Task: estimate the r2SCAN+rVV10 result for UHI₂ [R3m].
Answer: total magnetic moment per atom 0.0 μB/atom

Task: estimate the DFT (r2SCAN) result for MgSc₂La [Immm].
Answer: atomic volume 28 Å³ per atom

Task: estimate the HISS result for Au₃Pt [C2/m] (remark: without LO-TO splitting).
Answer: highest optical phonon frequency at Γ 162 cm-1

Q: What does r2SCAN+rVV10 give for Cd₂HgSeS₂ [I4̄m2]?
A: The shear modulus of elasticity is 14 GPa and the Young's modulus E is 40 GPa.

Task: estimate the DFT (r2SCAN) result for RhCoTa₂ [P4/mmm].
Answer: atomic volume 15 Å³ per atom

Q: What does r2SCAN+rVV10 with HSE06 band edges give for a rubidium vacancy (VRb) in Rb₄Th₂P₆Se₁₈ [P1̄] (2i site, fractional coordinates 0.3, 0.83, 0.65, growth regime where this defect forms most readily) (remark: further charges may be stable)?
A: The defect formation energy with E_F halfway between the VBM and CBM is 0.02 eV.

Task: estimate the DFT (r2SCAN) result for V₂KSbO₈ [Pnma].
Answer: C44 10.2 GPa, C55 38.7 GPa and C66 33.4 GPa

Task: estimate the r2SCAN with HSE06 band edges result for manganese substituting for silicon (MnSi) in sinoite (disilicon dinitride oxide) (defect formation energy minimized over growth conditions) (remark: further charges may be stable).
Answer: defect formation energy with E_F halfway between the VBM and CBM 2.34 eV

Task: estimate the r2SCAN+rVV10 result for C2H8CdN4O8Re2S2 [P21/c].
Answer: sulfur 3p occupation number per atom 4.5 and sulfur 3p band centre (filled states only, valence band top at zero) -1.34 eV

Task: estimate the DFT (r2SCAN) result for Y₇S [Cmcm].
Answer: principal EFG component V_zz at the S site 1.71 ×10²¹ V/m², EFG asymmetry (S) 0.78, abs(C_Q) for S 2.86 MHz and maximum sulfur nuclear quadrupole resonance (NQR) frequency 1.57 MHz

Q: What does PBEsol+DMFT give for Pt2Pd2Fe3Co3 [Pmm2] (1 + 1 superlattice)?
A: The calculated E_g is 0.0 eV.

Q: What does DFT (r2SCAN) give for Pt₄BaGe₄ [I4/m]?
A: The principal EFG component V_zz at the Ba site is 10.6 ×10²¹ V/m², the EFG asymmetry (Ba) is 0.00, the abs(C_Q) for Ba is 60.4 MHz, the maximum barium nuclear quadrupole resonance (NQR) frequency is 30.2 MHz, the principal EFG component V_zz at the Ge site is 9.12 ×10²¹ V/m² and the EFG asymmetry (Ge) is 0.19.